First-principles data

Crystal	Space group	Theory	Remark	Net magnetic moment per formula unit [μB]
IrBa₃O₅	C2/c, no. 15	r²SCAN+rVV10	the magnetic order is undecided	0.33
L12 MnPd3	Pm-3m	GGA-PBE	-	4.66
Ni₅NaF₁₂	Cmmm, no. 65	PBE+U	another spin order may be lower	9.0
TaMo	P4/nmm	r²SCAN	-	0.00